Simulation summary

* ordered Zr0.25Ti0.75Si0.5Ge0.5 [Pm, no. 6]: SevenNet-0 (machine-learned potential) shear modulus (Hill average) 50.63 GPa, Young's modulus (Hill average) 133.1 GPa, Poisson's ratio (Hill average) 0.315, longitudinal speed of sound in a polycrystal 5.804 km/s, transverse speed of sound in a polycrystal 3.018 km/s, elastic Debye temperature 396.6 K